DFT results

We ran r2SCAN+rVV10 on hexagonal La(0001) grown on triclinic Fe3Al2Si3(001) (remark: this method failed a lab check: work of separation) and found that its work of interfacial separation is 3.27 J/m^2.

When the (101) face of SrPtAuSn2 (space group P4/nmm) (outermost layer 2 Sr, subsurface AuSn) is calculated with r²SCAN, the WF is 2.30 eV.

We ran LC-ωPBE on NaLiTe (space group P4/nmm) and found that its computed energy band gap is 7.70 eV.

We ran r²SCAN on Cu2Ta4O11 (space group C2/c) and found that its ρ_calc is 8.18 g/cc, its decomposition energy ΔEd (compound minus competing phases) is 34 meV/atom and its cohesive energy of the solid is 6.77 eV atom⁻¹.

When the SiC(100) [F-43m]/tetragonal Sr3Ti2O7(001) heterojunction is calculated with r2SCAN+rVV10 with HSE06 band edges, the valence band offset (SiC relative to Sr3Ti2O7) is 0.159 eV and the conduction band offset (SiC relative to Sr3Ti2O7) is -1.07 eV.

When W7N (space group Amm2) is calculated with r²SCAN, the heat of formation is -0.04 eV atom⁻¹.

When Ti3PtAl2C (space group Fd-3m) is calculated with r²SCAN, the elastic constant C11 is 311 GPa, the elastic constant C12 is 115 GPa and the elastic constant C44 is 110 GPa.

We ran r2SCAN+rVV10 on KH2SeI (space group Pmma) and found that its mean atoms-in-molecules (AIM) basin volume for K is 23.3 Å³, its mean atoms-in-molecules (AIM) basin volume for H is 8.2 Å³, its mean atoms-in-molecules (AIM) basin volume for Se is 39.0 Å³ and its mean atoms-in-molecules (AIM) basin volume for I is 57.7 Å³.

When Li2LaRhO4 (space group P2/m) is calculated with GGA-PBEsol, the compression modulus is 90 GPa.

When CdIrAsO6 (space group P-31c) is calculated with HSE, the highest Ir on-site moment magnitude within atom-centered spheres is 0.88 Bohr magnetons and the highest O on-site moment magnitude within atom-centered spheres is 0.10 Bohr magnetons.

When trigonal IrGe4(10-10) grown on hexagonal NiSb(10-11) is calculated with r2SCAN+rVV10, the work of interfacial separation is 2.35 J/m^2, the minimum atom–atom distance between film and substrate is 2.24 Å and the Φ(IrGe4) − Φ(NiSb) is 0.207 eV.

When Sc5IrCu4 (space group P4/mmm) is calculated with r²SCAN, the N(EF) with SOC is 0.59 per eV per atom and the cohesive energy with SOC is 4.64 eV atom⁻¹.

We ran r²SCAN on Ca2Al (space group C2/m) and found that its energy above the hull (EAH) is 40 meV/atom, its cohesive energy of the solid is 2.76 eV atom⁻¹ and its ρ_calc is 1.72 g/cc.

When the (10-10) face of HfCuZn (space group P-62m) (t_film = 5.8 Å) is calculated with r2SCAN+SOC, the density of states N(E) averaged over approximately EF ± 0.2 eV is 0.952 states/eV per atom.

We ran GGA-PBEsol on an Ag substitutional on Pt (Ag_Pt) in Mo5RuPtAl (space group Pmm2) (on 1 of 4 sublattice sites) and found that its density of states N(E) averaged over approximately EF ± 0.4 eV is 0.618 states/eV per atom.

When Ca2PdAu3Zn4 (space group P-4m2) is calculated with r²SCAN, the absorption cross section per unit volume of a small sphere in water from 400 to 700 nm is 26 μm²/μm³ and the absorption cross section per unit volume of a small sphere in water from 700 to 1350 nm is 3.6 μm²/μm³.

When ordered Cs0.5Na0.5N2 (space group I4_1/amd) is calculated with r²SCAN, the interband contribution to ε2 at 3 eV is 0.04 and the interband contribution to ε2 at 5 eV is 0.21.

We ran r2SCAN shifted to the HSE06 gap+SOC on FrLiZnPo2 (space group I-4m2) and found that its refractive index at 589 nm (E ⊥ c) is 3.12 and its refractive index for 589 nm light polarised parallel to the c-axis is 2.82.

When SnTaGe2 (space group P3m1) is calculated with HSE, the density of states N(E) averaged over approximately EF ± 0.4 eV is 0.350 states/eV per atom.

We ran r²SCAN on SrZn2GeSi (space group I4mm) and found that its absorption cross section per unit volume of a small sphere in water from 400 to 700 nm is 9.6 μm²/μm³ and its absorption cross section per unit volume of a small sphere in water from 700 to 1350 nm is 4.6 μm²/μm³.

We ran HSE on Ca6SiGeO2 (space group Imm2) and found that its ρ_calc is 2.963 g/cc, its average nearest-neighbor distance is 2.512 Å, its cell length a is 6.655 Å, its cell parameter along the b axis is 9.414 Å, its lattice parameter c is 6.677 Å and its mean Si–neighbor distance (12 nearest neighbors) is 3.334 Å.

We ran r²SCAN on YAgSe2 (space group P2_12_12_1) and found that its elastic constant C11 is 79.0 GPa, its elastic constant C12 is 38.1 GPa, its elastic constant C13 is 44.3 GPa, its elastic constant C22 is 81.6 GPa, its elastic constant C23 is 47.0 GPa and its elastic constant C33 is 98.1 GPa.

When GaAl2As2Sb (space group I-4m2) is calculated with r²SCAN, the CBM effective mass is 0.20 mₑ.

When CsCl-type YAg(111) grown on hexagonal BN(0001) is calculated with r2SCAN+rVV10, the minimum atom–atom distance between film and substrate is 2.85 Å and the interface dipole barrier is 0.75 eV.

When CsCdAs (space group P4/nmm) is calculated with r2SCAN+rVV10, the conduction-band density-of-states effective mass is 0.34 mₑ, the NC (300 K) is 5e+18 cm^-3, the ΔE to next CB is 0.45 eV, the hole effective mass is 0.49 mₑ, the hole DOS effective mass is 1.5 mₑ and the effective density of states in the valence band at 300 K is 4.4e+19 cm^-3.

When Sc on Hf's site next to Sr on Hf's site in monoclinic HfO2 (space group P21/c) is calculated with HSE (remark: the host may rearrange around Sc_Hf–Sr_Hf(0); the host may rearrange around Sc_Hf(+1); the host may rearrange around Sr_Hf(+2)), the pair binding energy (positive = bound) for Fermi level at the host's own trapped hole's level is 0.06 eV.

When CaAc2VO6 (space group P2_1/c) is calculated with r2SCAN+U, the computed direct band gap is 1.25 eV and the computed band-gap energy (incl. SOC) is 1.23 eV.

When Mg on Cu's site next to interstitial H in Cu2O (space group Pn-3m) is calculated with HSE (remark: the host may rearrange around Mg_Cu–H_i(+1); shallow levels aren't counted), the maximum stable charge is 1 e.

When a (110) film of IrRh4 (approx. thickness: 8 Å, orientation: {210} (parent cubic basis), substitution: Pt for outermost Rh) is calculated with PBEsol+DMFT, the maximum PM-phase persistent d-shell moment is 0.151 Bohr magnetons, the largest instantaneous d-shell magnetic moment is 1.306 Bohr magnetons and the quasi-particle mass in units of the bare band mass is 1.131.

When a neutral H interstitial in Mo12Ir2PtAl (space group Pmm2) (32-atom cell) is calculated with r2SCAN+SOC, the density of states N(E) averaged over approximately EF ± 0.4 eV is 0.797 states/eV per atom.

When MnAl2Te4 (space group I-4) (600 K) is calculated with r2SCAN+rVV10, the force from third-order IFCs as % of that from second-order IFCs at classical thermal displacements is 27, the percentage contribution of four-phonon processes to the scattering of heat-carrying phonons is 17 and the percentage of lattice thermal conductivity from wave-like tunnelling is 3.

We ran r²SCAN on ordered Mg0.5Zn0.5In (space group P4/mmm) and found that its Re(ε) at 633 nm is -41 and its dielectric loss factor ε″ at 633 nm wavelength is 17.